Calculated properties

Formula, Symmetry, Theory, Mass density [g/cm³], Energy above the convex hull of competing phases [meV per atom], E_coh [eV per atom], Total DOS at the Fermi energy [per eV per atom]
rhombohedral Zn3In2N4, "R-3m, #166", r²SCAN, 6.24, 50, 3.16, 0.03